Task: estimate the a dielectric-dependent hybrid+SOC result for PbHf0.75Sn0.25O3/LaSc0.5Lu0.5O3 on PbHf0.75Sn0.25O3(001).
Answer: hole barrier from PbHf0.75Sn0.25O3 into LaSc0.5Lu0.5O3 0.518 eV, computed energy gap of PbHf0.75Sn0.25O3 3.569 eV and computed energy gap of LaSc0.5Lu0.5O3 6.324 eV

Task: estimate the DFT-r2SCAN result for La2Rh3PtSn4 (P-4m2) (remark: elastically unstable).
Answer: stiffness matrix element C11 148 GPa, stiffness matrix element C12 73.3 GPa, stiffness matrix element C13 116 GPa, stiffness matrix element C33 151 GPa, stiffness matrix element C44 4.7 GPa and stiffness matrix element C66 -5.9 GPa

Task: estimate the r2SCAN+rVV10 and r2SCAN result for TiOF2 (C2221).
Answer: stiffness matrix element C11 143 GPa, stiffness matrix element C12 25.7 GPa, stiffness matrix element C13 75.2 GPa, stiffness matrix element C22 54.5 GPa, stiffness matrix element C23 37.6 GPa and stiffness matrix element C33 186 GPa

Q: What does DFT-r2SCAN give for Ca2Ni2Zn3 (C2/m)?
A: The modulus of elasticity in shear is 32.0 GPa, the elastic modulus is 82.6 GPa, the Poisson's ratio ν is 0.29, the density is 5.19 g/cm3, the incompressibility K is 63.2 GPa and the universal anisotropy is 1.0.